compound	space group	functional	remark	result
C2 Mo1 Ta2 W1	No. 6	PET-OMat-S (machine-learned potential)	-	volume of the conventional unit cell 79.60 Å³; number of formula units Z 1
N2 V1 Zr1	No. 156	PET-OMat-S (machine-learned potential)	-	volume of the conventional unit cell 126.1 Å³; number of formula units Z 3
ScSe (scandium monoselenide)	No. 186	SevenNet-0 (machine-learned potential)	doubtful: it relaxed to a cell whose proportions differ from the given one's by over 8%	unit cell volume 107.8 Å³; number of atoms in the cell 4
wurtzite GaP	P63mc	PBE	-	cell volume V 85.17 Å³; number of atoms in the cell 4; volume per atom 21.29 Å³
HgICl	I212121	HSE06+D3	-	conventional cell volume (12 atoms) 410.4 Å³
TlAs4O6F	P1	rev-vdW-DF2	-	unit cell volume 231.2 Å³; number of atoms in the cell 12; volume per atom 19.27 Å³
Hf2 S4 Se4 Sn1 Ti1	No. 8	PBE+D3(BJ)	-	unit cell volume (Z = 2) 545.1 Å³
rock-salt ScN	Fm-3m	r2SCAN	-	volume of the unit cell 90.96 Å³; number of formula units Z 4
Ag2 Cu7	No. 71	r2SCAN	-	volume of the conventional unit cell (18 atoms) 230.8 Å³
B20 PtAl	No. 198	SCAN	-	unit cell volume (8 atoms) 113.4 Å³
MgTiO₃ (magnesium metatitanate)	No. 99	LDA	-	volume of the unit cell 58.67 Å³; number of atoms in the cell 5
Ge6SiC3	Cm	PET-OMat-S (machine-learned potential)	-	cell volume 314.3 Å³; number of formula units Z 2
Au2 Gd1 Mg8 Tb1	No. 65	PBE+U	-	cell volume V 1126 Å³; number of formula units Z 4
zinc-blende InP	F-43m	GFN1-xTB (tight binding)	-	volume of the conventional unit cell (Z = 4) 213.3 Å³
As1 P1 Zn1	No. 24	PBEsol	-	cell volume V (Z = 4) 232.3 Å³
GeIn4STe6	P-3m1	vdW-DF3-opt1	-	volume of the unit cell 345.3 Å³; number of formula units Z 1
Ge2 La1 Ni1	No. 63	HSE06	-	unit cell volume (16 atoms) 306.4 Å³; volume per atom 19.15 Å³
Nb1 Ni8 Rh4 W3	No. 139	r2SCAN	-	volume of the unit cell 404.5 Å³; number of atoms in the cell 32
ε-Cu₃Sn	No. 59	PBEsol	-	unit-cell volume (8 atoms) 110.6 Å³
LaMn3C	R-3m	r2SCAN	-	unit cell volume (hexagonal axes) 232.3 Å³; number of atoms in the cell 15; volume per atom 15.49 Å³
Sr15W8PoO40	P1	r2SCAN	-	volume of the conventional unit cell (64 atoms) 895.4 Å³; volume per atom 13.99 Å³
Co2 Ni3 Pt4	No. 12	r2SCAN	-	unit cell volume (18 atoms) 234.9 Å³
Pt1 S2 Se2 Ta1	No. 12	r2SCAN+rVV10	-	unit cell volume (Z = 2) 260.2 Å³
CuPt-ordered InAlP₂	No. 160	PBE+D3	-	cell volume V (hexagonal axes) 277.0 Å³; number of formula units Z 3